DFT results

P2Te4O13 in P21/c, monoclinic, F_O | the study of a defect in HSE06 (with r2SCAN+rVV10's lattice and size correction) | E_A − E_VBM of the defect (HSE06) 3.03 eV | depth of the deepest CTL from the closest band edge (HSE06 hybrid functional) 1.48 eV | HSE06 dopant donor ionization energy E_C − E_D 1.48 eV
Dy3GaO6 in Cmc21, orthorhombic, F_O | the study of a defect in HSE06 (with r2SCAN's lattice and size correction) (remark: 4f levels left out) | E_A − E_VBM of the defect (HSE06) 4.27 eV | depth of the deepest CTL from the closest band edge (HSE06 hybrid functional) 1.12 eV | HSE06 dopant donor ionization energy E_C − E_D 1.12 eV
luzonite Ga3AlAs4 in P-43m, V on Al's site | the study of a defect in HSE06 (in r2SCAN's lattice) | E_A − E_VBM of the defect (HSE06) 1.32 eV | depth of the deepest CTL from the closest band edge (HSE06 hybrid functional) 0.34 eV